Computed values

[r2SCAN] HfSiCSn in R3m: mass density = 7.453 g/cc, ⟨d_NN⟩ = 2.130 Å, lattice parameter a = 3.335 Å, lattice parameter c = 23.41 Å, ⟨d_NN⟩ (Hf site, 4-fold coordination) = 2.855 Å
[r2SCAN] C49 TiSi2: mass density = 4.07 g/cc, ΔE vs. competing phases = -16 meV/atom, cohesive energy = 5.22 eV/atom, DOS at the Fermi level = 0.24 per eV per atom [observed: density 3.9 g/cm³ (C49)]
[r2SCAN+rVV10] amorphous Nb50Ti50 oxide (remark: a learned potential made the glass): ρ = 4.281 g/cc, modulus of elasticity in tension = 96.154 GPa, average cation coordination number = 5.604, avg. bond length = 1.950 Å, formation energy relative to the pure elements = -3.045 eV/atom
[r2SCAN] La2Hf2O7 pyrochlore: mass density = 7.95 g/cc, ΔE vs. competing phases = -69 meV/atom, cohesive energy = 7.54 eV/atom [observed: density 7.84 g/cm³ (pyrochlore)]
[r2SCAN+rVV10] TaFe2As3 in I4/mmm: mass density = 8.63 g/cc, ΔE vs. competing phases = 297 meV/atom, cohesive energy = 4.59 eV/atom, DOS at the Fermi level = 0.52 per eV per atom
[r2SCAN] BePb4S5 in R-3m: mass density = 7.036 g/cc, ⟨d_NN⟩ = 2.833 Å, lattice parameter a = 4.006 Å, lattice parameter c = 50.86 Å, ⟨d_NN⟩ (Be site, 6-fold coordination) = 2.589 Å
[r2SCAN] ScCu7O12 in Im-3, +1.5% biaxial strain in the (110) plane: mass density = 6.002 g/cc, ⟨d_NN⟩ = 1.911 Å, min. O–1NN distance = 1.851 Å, first-shell O bond distance (max.) = 1.961 Å, out-of-plane strain normal to (110) = -1.476 %
[r2SCAN] U2ScNi9 in R3m: mass density = 10.74 g/cc, ΔE vs. competing phases = 16 meV/atom, cohesive energy = 5.03 eV/atom, DOS at the Fermi level = 0.94 per eV per atom
[r2SCAN+rVV10] amorphous Sn71Mg29 oxide (remark: a learned potential made the glass): ρ = 5.88 g/cc
[r2SCAN] Zr3C2Cl2 in P-3m1: mass density = 5.06 g/cc, ΔE vs. competing phases = 15 meV/atom, cohesive energy = 6.50 eV/atom, DOS at the Fermi level = 0.21 per eV per atom
[r2SCAN+rVV10] YAgTe2 in P-42_1m: mass density = 6.40 g/cc, ΔE vs. competing phases = 2 meV/atom, cohesive energy = 4.21 eV/atom [observed: density 6.45 g/cm³ (tetragonal, AgGdTe2 type, X-ray)]
[PBEsol] VAu6Ni in P4/mmm: mass density = 16.55 g/cc, ⟨d_NN⟩ = 2.822 Å, lattice parameter a = 4.005 Å, lattice parameter c = 8.076 Å, ⟨d_NN⟩ (Ni site, 12-fold coordination) = 2.823 Å